First-principles data

[r2SCAN+rVV10] Hg2Cd2ZnSe5 (space group C2): conventional cell volume (20 atoms) = 545.6 Å³
[MACE-MPA-0 (machine-learned potential)] C1 Co8 N1 (space group Fm-3m): conventional cell volume = 403.0 Å³, number of formula units Z = 4
[rVV10] Hf1 Se2 Te2 W1 (space group P-6m2): conventional cell volume (Z = 1) = 154.0 Å³
[vdW-DF-cx] Hf2TiSi3C6 (space group P31m): conventional cell volume (Z = 1) = 152.6 Å³
[r2SCAN+rVV10] O2 Sr1 Zn1 (space group Pnma): conventional cell volume (Z = 4) = 217.1 Å³
[DFT (r2SCAN)] O8 Pd3 Pt1 Rh4 (space group R-3m): conventional cell volume (hexagonal axes) = 577.9 Å³, number of atoms in the cell = 48
[DFT (r2SCAN)] V7Fe17Ga4Al4 (space group P4/mmm): conventional cell volume (Z = 1) = 371.2 Å³
[DFT (PBEsol)] Ba2 O6 Sb1 Ta1 (space group P4/mmm): conventional cell volume (10 atoms) = 149.0 Å³